Simulation summary

According to r²SCAN with HSE06's shift, a-Nb23.3Ti6.2O70.5 (remark: a learned potential made the glass) has a computed optical band gap (Tauc) of 4.141 eV and a refractive index at 633 nm of 2.192. At the r²SCAN with HSE06's shift level, a-Hf15.4La10.2Zr9.5O65 (remark: a learned potential made the glass) shows a computed optical band gap (Tauc) of 5.370 eV and a refractive index at 633 nm of 2.085. According to r²SCAN with HSE06's shift, amorphous Ge32Sb32Se36 (remark: a learned potential made the glass; this method failed a lab check: Tauc gap, between like materials) has a computed optical band gap (Tauc) of 0.394 eV. At the r²SCAN with HSE06's shift level, a-Al21.8Ti11.5Si3.7O63 (remark: a learned potential made the glass) shows a computed optical band gap (Tauc) of 4.284 eV and a refractive index at 633 nm of 1.871.